DFT-r2SCAN run on cubic La3YO6 in No. 206 finished: principal component of the electric field gradient at the oxygen site = 1.86 ×10²¹ V/m², O quadrupolar asymmetry parameter η_Q = 0.11, O quadrupolar coupling constant C_Q (absolute value) = 1.15 MHz, highest O NQR frequency = 0.344 MHz